Simulation summary

When tetragonal La2SF4 (space group P42/mnm, No. 136) is calculated with r²SCAN, the electron Fröhlich coupling constant is 5.07, the polaronic binding energy of a conduction electron is 252 meV, the hole Fröhlich coupling constant is 5.70 and the ⟨ħω_LO⟩ is 46 meV.

When orthorhombic SrMg2CrN4 (space group Pmn21, No. 31) is calculated with r²SCAN, the electron Fröhlich coupling constant is 2.66, the polaronic binding energy of a conduction electron is 191 meV, the polaron-renormalized electron effective mass is 5.8 m₀, the hole Fröhlich coupling constant is 2.06, the E_bind of the hole polaron is 148 meV and the m_pol (holes) is 3.1 m₀.

We ran r²SCAN+rVV10 and r²SCAN on Cu2Ga2Te3Se (space group C2) and found that its electron Fröhlich coupling constant is 0.087, its polaronic binding energy of a conduction electron is 2.3 meV, its polaron-renormalized electron effective mass is 0.080 m₀, its hole Fröhlich coupling constant is 0.178, its E_bind of the hole polaron is 4.7 meV and its ⟨ħω_LO⟩ is 26 meV.

When trigonal WSeS (tungsten sulfide selenide) (space group P-3m1, No. 164) is calculated with r²SCAN+rVV10 and r²SCAN, the electron Fröhlich coupling constant is 0.012, the polaronic binding energy of a conduction electron is 0.34 meV, the polaron-renormalized electron effective mass is 0.54 m₀, the hole Fröhlich coupling constant is 0.014, the E_bind of the hole polaron is 0.42 meV and the m_pol (holes) is 0.78 m₀.

We ran r²SCAN+rVV10 and r²SCAN on monoclinic MoO2Br2 (molybdenum dioxydibromide) (space group Cc, No. 9) and found that its electron Fröhlich coupling constant is 0.943, its polaronic binding energy of a conduction electron is 59 meV and its polaron-renormalized electron effective mass is 1.4 m₀.

We ran r²SCAN on cubic MgSc2S4 (magnesium scandium sulfide) (space group Fd-3m, No. 227) and found that its electron Fröhlich coupling constant is 1.36, its polaronic binding energy of a conduction electron is 65 meV, its polaron-renormalized electron effective mass is 0.78 m₀, its hole Fröhlich coupling constant is 1.70, its E_bind of the hole polaron is 82 meV and its m_pol (holes) is 1.5 m₀.

When monoclinic KNdP4O12 (potassium neodymium tetraphosphate) (space group P21, No. 4) is calculated with r²SCAN, the electron Fröhlich coupling constant is 3.00, the polaronic binding energy of a conduction electron is 178 meV, the polaron-renormalized electron effective mass is 1.1 m₀, the hole Fröhlich coupling constant is 8.86 and the ⟨ħω_LO⟩ is 57 meV.

We ran r²SCAN+rVV10 and r²SCAN on rhombohedral AgBi2SbS6 (space group R3, No. 146) and found that its electron Fröhlich coupling constant is 2.39, its polaronic binding energy of a conduction electron is 65 meV, its polaron-renormalized electron effective mass is 4.8 m₀, its hole Fröhlich coupling constant is 1.33, its E_bind of the hole polaron is 36 meV and its m_pol (holes) is 1.1 m₀.

We ran r²SCAN+rVV10 and r²SCAN on orthorhombic BiSbSe3 (space group Pnma, No. 62) and found that its electron Fröhlich coupling constant is 0.680, its polaronic binding energy of a conduction electron is 12 meV, its polaron-renormalized electron effective mass is 0.24 m₀, its hole Fröhlich coupling constant is 1.33, its E_bind of the hole polaron is 25 meV and its m_pol (holes) is 1.1 m₀.

We ran r²SCAN on monoclinic Sr2B2O5 (distrontium diborate) (space group P21/c, No. 14) and found that its electron Fröhlich coupling constant is 2.71, its polaronic binding energy of a conduction electron is 155 meV, its polaron-renormalized electron effective mass is 0.87 m₀ and its ⟨ħω_LO⟩ is 55 meV.

We ran r²SCAN on monoclinic CaHfGeO5 (space group C2/c, No. 15) and found that its electron Fröhlich coupling constant is 2.61, its polaronic binding energy of a conduction electron is 151 meV, its polaron-renormalized electron effective mass is 0.76 m₀, its hole Fröhlich coupling constant is 4.77, its E_bind of the hole polaron is 302 meV and its ⟨ħω_LO⟩ is 56 meV.

We ran r²SCAN on tetragonal AgZn2AlSe4 (space group I-42m, No. 121) and found that its electron Fröhlich coupling constant is 0.394, its polaronic binding energy of a conduction electron is 12 meV, its polaron-renormalized electron effective mass is 0.15 m₀, its hole Fröhlich coupling constant is 0.852, its E_bind of the hole polaron is 26 meV and its ⟨ħω_LO⟩ is 31 meV.

When orthorhombic BiGaSe3 (space group Ama2, No. 40) is calculated with r²SCAN+rVV10 and r²SCAN, the electron Fröhlich coupling constant is 0.718, the polaronic binding energy of a conduction electron is 15 meV, the polaron-renormalized electron effective mass is 0.26 m₀, the hole Fröhlich coupling constant is 1.52, the E_bind of the hole polaron is 32 meV and the m_pol (holes) is 1.3 m₀.

We ran r²SCAN on YAgSnS4 (space group Imma) and found that its electron Fröhlich coupling constant is 0.541, its polaronic binding energy of a conduction electron is 18 meV, its polaron-renormalized electron effective mass is 0.21 m₀, its hole Fröhlich coupling constant is 1.20 and its E_bind of the hole polaron is 40 meV.

We ran r²SCAN on monoclinic AgAlSi2O6 (space group C2/c, No. 15) and found that its electron Fröhlich coupling constant is 2.83, its polaronic binding energy of a conduction electron is 164 meV, its polaron-renormalized electron effective mass is 1.1 m₀, its hole Fröhlich coupling constant is 6.27 and its ⟨ħω_LO⟩ is 56 meV.

We ran r²SCAN+rVV10 and r²SCAN on rhombohedral MgSe (magnesium selenide) (space group R3m, No. 160) and found that its electron Fröhlich coupling constant is 0.706, its polaronic binding energy of a conduction electron is 30 meV, its polaron-renormalized electron effective mass is 0.24 m₀, its hole Fröhlich coupling constant is 1.77, its E_bind of the hole polaron is 77 meV and its m_pol (holes) is 2.0 m₀.